Computed values

Calculations on Ca4 Ir3 O4 Sc2 (I4/mmm) with r2SCAN yield a cell volume (26 atoms) of 381.7 Å³. With PBE, we obtain for SrBaHf2O6 (P4/mmm) a cell volume (10 atoms) of 146.6 Å³. With r²SCAN+D3(BJ), we obtain for β-BiI (C2/m) a cell volume (Z = 8) of 654.1 Å³. With r2SCAN, we obtain for C3 P1 Zr4 (P63/mmc) a cell volume (Z = 2) of 230.7 Å³. Calculations on B1 P1 (P-6m2) with GFN1-xTB (tight binding) yield a cell volume (2 atoms) of 22.01 Å³ and a volume per atom of 11.00 Å³. Calculations on BaGe7P12 (R-3) with r²SCAN+rVV10 yield a cell volume (hexagonal axes, 60 atoms) of 1527 Å³ and a volume per atom of 25.45 Å³. With r2SCAN, we obtain for Ga1 Zn3 (I4/mmm) a cell volume (Z = 2) of 120.6 Å³ and a volume per atom of 15.08 Å³. With r²SCAN+U, we obtain for F3 Mn1 Na1 (Fddd) a cell volume (80 atoms) of 1176 Å³ and a volume per atom of 14.70 Å³. Calculations on O1 Sn1 (Pmn21) with rVV10 yield a cell volume (4 atoms) of 78.81 Å³. With PBEsol, we obtain for PtSi4 (Ccce) a cell volume of 301.4 Å³, a number of atoms in the cell of 20 and a volume per atom of 15.07 Å³. With r2SCAN, we obtain for Al8 Gd1 Sr3 (R3m) a cell volume (hexagonal axes, 36 atoms) of 814.0 Å³ and a volume per atom of 22.61 Å³. With PBEsol, we obtain for Ta3Zr3VBi2 (P-62m) a cell volume of 182.5 Å³, a number of formula units Z of 1 and a volume per atom of 20.28 Å³. With r²SCAN+U+rVV10, we obtain for Br6 Ca1 Mn1 Na1 (P312) a cell volume (9 atoms) of 265.1 Å³. With r2SCAN, we obtain for Ge1 Pt8 (I4/mmm) a cell volume (Z = 2) of 274.3 Å³. With r²SCAN+rVV10, we obtain for Be1 Li1 P1 (R3m) a cell volume (hexagonal axes, Z = 15) of 563.4 Å³. With PBEsol, we obtain for Zn3CdAs8 (P-3m1) a cell volume of 229.6 Å³ and a number of formula units Z of 1.